Simulation summary

Crystal & Symmetry & Theory & Remark & Magnetic moment per formula unit [μB] \\
\hline
V$_5$Ga$_3$O$_{12}$ & I2$_1$2$_1$2$_1$ & r2SCAN+U & - & 0.00 \\
In$_4$Fe & Im-3m & HSEsol & another spin order may be lower & 2.77 \\